AgAsTeO6 in P-31c; r²SCAN; r.m.s. amplitude of thermal vibration of Ag along the c-axis at T = 298 K: 0.102 Å; root-mean-square displacement of silver perpendicular to the c axis at 298 K: 0.134 Å; r.m.s. amplitude of thermal vibration of As along the c-axis at T = 298 K: 0.095 Å; root-mean-square displacement of arsenic perpendicular to the c axis at 298 K: 0.068 Å; r.m.s. amplitude of thermal vibration of Te along the c-axis at T = 298 K: 0.096 Å; root-mean-square displacement of tellurium perpendicular to the c axis at 298 K: 0.066 Å
silicon monotelluride in Cmc21; r²SCAN+rVV10; Si rms displacement from equilibrium along a, ⟨u_a²⟩^(1/2), at 298 K: 0.101 Å; rms displacement of Si along the b axis at 298 K: 0.120 Å; r.m.s. amplitude of thermal vibration of Si along the c-axis at T = 298 K: 0.109 Å; Te rms displacement from equilibrium along a, ⟨u_a²⟩^(1/2), at 298 K: 0.103 Å; rms displacement of Te along the b axis at 298 K: 0.122 Å; r.m.s. amplitude of thermal vibration of Te along the c-axis at T = 298 K: 0.140 Å
Ti3CaO7 in Pnma; r²SCAN; O rms displacement from equilibrium along a, ⟨u_a²⟩^(1/2), at 298 K: 0.104 Å; rms displacement of O along the b axis at 298 K: 0.093 Å; r.m.s. amplitude of thermal vibration of O along the c-axis at T = 298 K: 0.096 Å
AlBaNaS3 in Pnma; r²SCAN; Na rms displacement from equilibrium along a, ⟨u_a²⟩^(1/2), at 298 K: 0.173 Å; rms displacement of Na along the b axis at 298 K: 0.156 Å; r.m.s. amplitude of thermal vibration of Na along the c-axis at T = 298 K: 0.194 Å; Ba rms displacement from equilibrium along a, ⟨u_a²⟩^(1/2), at 298 K: 0.113 Å; rms displacement of Ba along the b axis at 298 K: 0.099 Å; r.m.s. amplitude of thermal vibration of Ba along the c-axis at T = 298 K: 0.119 Å
IrInBa4O8 in Cmmm; r²SCAN; Ir rms displacement from equilibrium along a, ⟨u_a²⟩^(1/2), at 298 K: 0.055 Å; rms displacement of Ir along the b axis at 298 K: 0.065 Å; r.m.s. amplitude of thermal vibration of Ir along the c-axis at T = 298 K: 0.055 Å; O rms displacement from equilibrium along a, ⟨u_a²⟩^(1/2), at 298 K: 0.102 Å; rms displacement of O along the b axis at 298 K: 0.097 Å; r.m.s. amplitude of thermal vibration of O along the c-axis at T = 298 K: 0.104 Å
delafossite copper gallium oxide in R-3m; r²SCAN; r.m.s. amplitude of thermal vibration of Cu along the c-axis at T = 298 K: 0.059 Å; root-mean-square displacement of copper perpendicular to the c axis at 298 K: 0.112 Å; r.m.s. amplitude of thermal vibration of Ga along the c-axis at T = 298 K: 0.071 Å; root-mean-square displacement of gallium perpendicular to the c axis at 298 K: 0.059 Å; r.m.s. amplitude of thermal vibration of O along the c-axis at T = 298 K: 0.063 Å; root-mean-square displacement of oxygen perpendicular to the c axis at 298 K: 0.071 Å
AlMnZnS4 in Imma; r²SCAN; Al rms displacement from equilibrium along a, ⟨u_a²⟩^(1/2), at 298 K: 0.101 Å; rms displacement of Al along the b axis at 298 K: 0.090 Å; r.m.s. amplitude of thermal vibration of Al along the c-axis at T = 298 K: 0.090 Å; S rms displacement from equilibrium along a, ⟨u_a²⟩^(1/2), at 298 K: 0.096 Å; rms displacement of S along the b axis at 298 K: 0.088 Å; r.m.s. amplitude of thermal vibration of S along the c-axis at T = 298 K: 0.086 Å
V4SrFr2O12 in P4/mmm; r²SCAN+U; r.m.s. amplitude of thermal vibration of O along the c-axis at T = 298 K: 0.143 Å; root-mean-square displacement of oxygen perpendicular to the c axis at 298 K: 0.135 Å